{"formula": "Th5Sb4As", "sg": "R-3m", "xc": "r2SCAN+rVV10", "mean energy of the filled antimony 5p states measured from the Fermi level [eV]": -2.98, "As 4s electron count per atom (filled states)": 1.4, "mean energy of the filled arsenic 4s states measured from the Fermi level [eV]": -11.20, "As 4p electron count per atom (filled states)": 3.6, "mean energy of the filled arsenic 4p states measured from the Fermi level [eV]": -3.36}
{"formula": "GaZr2Te4", "sg": "C2/m", "xc": "r2SCAN+rVV10", "mean energy of the filled tellurium 5s states measured from the Fermi level [eV]": -11.56, "Te 5p electron count per atom (filled states)": 4.4, "mean energy of the filled tellurium 5p states measured from the Fermi level [eV]": -3.14}
{"formula": "CrSbTe4", "sg": "C2/m", "xc": "r2SCAN+rVV10", "mean energy of the filled tellurium 5s states measured from the Fermi level [eV]": -11.02, "Te 5p electron count per atom (filled states)": 4.2, "mean energy of the filled tellurium 5p states measured from the Fermi level [eV]": -2.61}
{"formula": "La4CAs", "sg": "C2/c", "xc": "r²SCAN", "mean energy of the filled arsenic 4s states measured from the Fermi level [eV]": -10.57, "As 4p electron count per atom (filled states)": 3.8, "mean energy of the filled arsenic 4p states measured from the Fermi level [eV]": -2.71}
{"formula": "LaPt3S4", "sg": "Pm-3n", "xc": "r²SCAN", "mean energy of the filled sulfur 3p states measured from the Fermi level [eV]": -5.00}